r2SCAN+rVV10 run on NiO (space group Fm-3m) (remark: not the ground state) finished: total spin moment = 2.0 μB/formula unit
PBE+U run on Ruddlesden-Popper Ni2K3F7 finished: total spin moment = 0.00 μB/formula unit
r2SCAN+rVV10 run on Hf2Al3 (space group Fdd2) finished: total spin moment = 0.00 μB/formula unit
r²SCAN run on PbGaSbO4 (space group P42/m) finished: total spin moment = 0.00 μB/formula unit
r²SCAN run on ThCoGe (space group Pnma) finished: total spin moment = 0.95 μB/formula unit
r²SCAN run on Sn2Pt3Sb (space group Cmcm) finished: total spin moment = 0.00 μB/formula unit
LDA run on U2TlSe6 (space group Immm) (remark: doubtful: the k-mesh, or the interpolation on it, may be too coarse; other calculations of this phase find no net moment) finished: total spin moment = 3.50 μB/formula unit
r2SCAN+rVV10 run on CrF3 (space group R-3c) finished: total spin moment = 0.00 μB/formula unit